compound & symmetry & system & functional & result \\
\hline
bismuth magnesium oxide (BiMg$_{3}$O$_{5}$) & P$\bar{1}$ & - & r2SCAN+rVV10 & theoretical minimum vertical gap between the valence and conduction bands 0.91 eV \\
B2 rubidium hydride & - & - & r2SCAN + SOC & valence-band spin splitting Δ$_{v}$ 0.00 meV; k-linear spin-splitting coefficient of the valence band 0.00 eV Å; conduction-band spin splitting 0.00 meV; conduction band spin splitting parameter α$_{c}$ 0.00 eV Å \\
copper(I) tetracyanoborate & P$\bar{4}$3m & - & r²SCAN & first moment of the normalized copper partial phonon density of states 140 cm⁻¹; first moment of the normalized boron partial phonon density of states 814 cm⁻¹; first moment of the normalized carbon partial phonon density of states 752 cm⁻¹; first moment of the normalized nitrogen partial phonon density of states 559 cm⁻¹ \\
Rb2AlHF4 & P4/mmm & - & r2SCAN + SOC & valence-band spin splitting Δ$_{v}$ 0.00 meV; k-linear spin-splitting coefficient of the valence band 0.00 eV Å; conduction-band spin splitting 0.00 meV; conduction band spin splitting parameter α$_{c}$ 0.00 eV Å \\
CaMgPd$_{2}$ intermetallic & P4/mmm & - & r²SCAN & asymmetry parameter of the electric field gradient at Pd 0.00; magnitude of the Pd quadrupole coupling constant 32.0 MHz; highest ν$_{NQR}$(Pd) 9.59 MHz \\
BaNi4O8 & R-3m & (01-12) surface, ending in 2 O over BaNi2, from the bulk band edges & r²SCAN & E$_{vac}$ − E$_{CBM}$ 4.11 eV \\
AgSb2O6 & C2/m & - & r2SCAN shifted to the HSE06 gap & theoretical absorption edge offset above E$_{g}$ 0.44 eV; photon energy at which the direct absorption coefficient reaches 10 μm⁻¹ 2.06 eV; photovoltaic efficiency limit of a 0.5 μm film from direct optical transitions 18.4 % \\
(110) ordered Mg$_{0.75}$Zn$_{0.25}$O surface & P$\bar{4}$3m & MgZnO$_{2}$-terminated, with Mg$_{2}$O$_{2}$ beneath, from the bulk band edges & HSE06 & E$_{vac}$ − E$_{CBM}$ 2.66 eV \\
TbLuCu$_{2}$O$_{2}$Se$_{2}$ & P4mm & - & r²SCAN & formation energy -2.16 eV atom⁻¹ \\
Ba$_{3}$SiO & Pnma & - & r2SCAN+rVV10 shifted to the HSE06 gap & theoretical absorption edge offset above E$_{g}$ 0.05 eV; photon energy at which the direct absorption coefficient reaches 10 μm⁻¹ 1.19 eV; absorption coefficient at 589 nm from direct transitions 47 per μm; photovoltaic efficiency limit of a 0.5 μm film from direct optical transitions 18.6 % \\
Ag$_{6}$Zn$_{3}$In intermetallic & P2$_{1}$/m & - & r²SCAN & mean atomic volume 16.7 Å³ per atom \\
La$_{4}$Mg intermetallic & I4/m & - & r²SCAN & G-modulus 15.5 GPa; E 39.3 GPa; ν 0.27; crystal density 5.64 g/cm3; B 28.5 GPa; A^U 0.83 \\
magnesium manganese titanium oxide (MgMnTi$_{2}$O$_{6}$) & R3 & - & r2SCAN+U and HSE06 & wavenumber of the most intense infrared band 528 cm⁻¹; IR intensity of the most intense mode 2638 km/mol; ΣI_IR 11582 km/mol; highest polar LO phonon frequency 791 cm⁻¹ \\
CsCdAsSe$_{3}$ & P2$_{1}$/c & - & r2SCAN+rVV10 & hull distance 0.0 meV atom⁻¹; energy of cohesion 2.97 eV atom⁻¹; crystal density 4.76 g/cm3 \\
Mg$_{14}$ZnGa intermetallic & P$\bar{6}$m2 & neutral antisite Zn on the Mg sublattice (ZnMg) (next to 1 Ga, 10 Mg and 1 Zn), 48-atom host supercell, chemical potentials taken from the elemental phases & r²SCAN & formation enthalpy 0.10 eV \\
vanadium tetraphosphide & C2/c & at a temperature of 300 K & r²SCAN & lattice contribution to the thermal conductivity parallel to a 35 W m⁻¹ K⁻¹; b-axis lattice thermal conductivity 17 W m⁻¹ K⁻¹; c-axis phonon thermal conductivity k$_{ph}$ 23 W m⁻¹ K⁻¹ \\